{"compound": "Be2BaNa2F8", "space_group": "R-3m", "system": "on the lattice of Na2SrBe2F8", "method": "PBE0", "calculated smallest direct gap [eV]": 10.16}
{"compound": "VNb2Ti3GeSi2", "space_group": "Amm2", "method": "PET-MAD-S 1.6 (machine-learned potential)", "energy of formation [eV/atom]": -0.62}
{"compound": "NdCd", "space_group": "Pm-3m", "method": "r2SCAN", "interband ε2 (3 eV)": 12, "interband ε2 (5 eV)": 4.8}
{"compound": "SnGaNb4C2", "space_group": "P-6m2", "method": "PBEsol + SOC", "plasma energy [eV]": 4.7, "root mean square Fermi speed [×10⁶ m/s]": 0.52, "coupling weighted logarithmic mean phonon energy [meV]": 24, "coupling weighted root mean square phonon energy [meV]": 35, "lambda times mean square phonon energy [meV²]": 590, "phonon energy below which half of lambda lies [meV]": 23}
{"compound": "FeBrF3", "space_group": "P2_1", "method": "r2SCAN+U+rVV10", "energy of formation [eV/atom]": -1.93}
{"compound": "MnCs4As2S8", "space_group": "P-1", "system": "(001) face, Cs-terminated, with MnS beneath", "method": "r2SCAN+rVV10", "moment within spheres of topmost atoms (Mn) [μB]": 4.18}
{"compound": "AgMn6P7O24", "space_group": "P2_1/m", "method": "r2SCAN+U", "electrons per atom (filled shells, Ag 4d)": 10, "band centre from the valence band top (filled shells, Ag 4d) [eV]": -2.24, "electrons per atom (filled shells, Mn 3d)": 5.2, "band centre from the valence band top (filled shells, Mn 3d) [eV]": -2.32, "electrons per atom (filled shells, P 3p)": 1.1, "band centre from the valence band top (filled shells, P 3p) [eV]": -6.85}
{"compound": "ZnGd6Si2S14", "space_group": "P3", "method": "r2SCAN", "energy above hull [meV/atom]": 0.0, "cohesive energy [eV/atom]": 5.15, "density [g/cm³]": 5.16}
{"compound": "Ta2CuSe6", "space_group": "C2/m", "method": "r2SCAN+rVV10", "mean Bader basin volume (Cu) [Å³]": 13.9, "mean Bader basin volume (Ta) [Å³]": 13.2, "mean Bader basin volume (Se) [Å³]": 26.6}
{"compound": "Y5RbSe8", "space_group": "C2/m", "method": "HSE06", "calculated least direct gap [eV]": 2.59, "calculated band gap with spin-orbit coupling [eV]": 2.35, "calculated least direct gap with spin-orbit coupling [eV]": 2.51}
{"compound": "CdHgTe2", "space_group": "P-4m2", "method": "r2SCAN+rVV10", "mean on site force constant (Hg) [N/m]": 62, "mean on site force constant (Cd) [N/m]": 76, "mean on site force constant (Te) [N/m]": 104}
{"compound": "Sn2CGe", "space_group": "Fmm2", "method": "HSE06", "calculated band gap [eV]": 0.00}